First-principles data

Cs2NbI2Br4 [I4/mmm]
functional: r²SCAN+rVV10
remark: may be too low, without LO-TO splitting
highest phonon frequency: 246 cm-1

BaIn2Si3O10 [P21/m]
functional: r2SCAN
electron density of states mass: 0.43 m_e
effective density of conduction states at 300 K: 7.1e+18 per cm³
distance to the next conduction band: 1.09 eV
hole mass: 6.0 m_e
hole density of states mass: 7.8 m_e
effective density of valence states at 300 K: 5.5e+20 per cm³